DFT results

crystal  space group  system  method  (0/+) CTL above the VBM [eV]  (0/+) CTL below the CBM [eV]
Sc2CF2  P-3m1  F vacancy  HSE06  1.83  0.02